DFT results

[LDA] Zr₂BiAs (space group R3̄m, #166): volume of the unit cell (hexagonal axes, 12 atoms) = 264.1 Å³
[r2SCAN] Rh2SnS3 (space group P-3m1): unit-cell volume (12 atoms) = 214.9 Å³, volume per atom = 17.91 Å³
[r2SCAN+D4] MgZn₂F₆ (space group P3̄1m, #162): cell volume (Z = 1) = 99.03 Å³
[PET-OMat-S (machine-learned potential)] Ga₂Al₂AsSb₃ (space group Cm, #8): cell volume V = 453.9 Å³, number of formula units Z = 2, volume per atom = 28.37 Å³